r2SCAN predicts that tetragonal NaAg2EuF8 in I422 has an electron density of states mass of 17 m_e, an effective density of conduction states at 300 K of 1.7e+21 per cm³, a distance to the next conduction band of its spin of 3.94 eV, a distance to the conduction bottom of the other spin of 0.27 eV, a hole mass of 11 m_e and a hole density of states mass of 11 m_e. r2SCAN predicts that Ag2MgCr2O8 in Amm2 has an electron density of states mass of 3.6 m_e, an effective density of conduction states at 300 K of 1.7e+20 per cm³, a distance to the next conduction band of 0.05 eV, a hole mass of 4.1 m_e, a hole density of states mass of 3.7 m_e and an effective density of valence states at 300 K of 1.8e+20 per cm³. r2SCAN predicts that monoclinic NaTlTiO3 in C2/c has an electron density of states mass of 0.74 m_e, an effective density of conduction states at 300 K of 1.6e+19 per cm³, a distance to the next conduction band of 0.35 eV, a hole mass of 1.1 m_e, a hole density of states mass of 3.2 m_e and an effective density of valence states at 300 K of 1.4e+20 per cm³. r2SCAN gives orthorhombic KCoZrS3 in Cmcm an electron density of states mass of 3.9 m_e, an effective density of conduction states at 300 K of 1.9e+20 per cm³, a distance to the next conduction band of its spin of 0.00 eV, a hole mass of 0.63 m_e, a hole density of states mass of 1.8 m_e and an effective density of valence states at 300 K of 5.8e+19 per cm³. r2SCAN gives monoclinic SrTe2O5 in P2_1/c an electron density of states mass of 1.1 m_e, an effective density of conduction states at 300 K of 2.9e+19 per cm³, a distance to the next conduction band of 0.09 eV, a hole mass of 5.7 m_e, a hole density of states mass of 4.1 m_e and an effective density of valence states at 300 K of 2.1e+20 per cm³. r2SCAN predicts that perovskite dysprosium orthogallate has an electron density of states mass of 0.45 m_e, an effective density of conduction states at 300 K of 7.5e+18 per cm³ and a distance to the next conduction band of 1.85 eV. r2SCAN+rVV10 predicts that Ba2Sb2S5 in Ima2 has an electron density of states mass of 0.66 m_e, an effective density of conduction states at 300 K of 1.3e+19 per cm³, a distance to the next conduction band of 0.01 eV, a hole mass of 0.21 m_e, a hole density of states mass of 0.20 m_e and an effective density of valence states at 300 K of 2.2e+18 per cm³. r2SCAN predicts that KMgP3O9 in R3 has an electron density of states mass of 0.56 m_e, an effective density of conduction states at 300 K of 1.1e+19 per cm³, a distance to the next conduction band of 2.79 eV, a hole mass of 21 m_e, a hole density of states mass of 28 m_e and an effective density of valence states at 300 K of 3.7e+21 per cm³.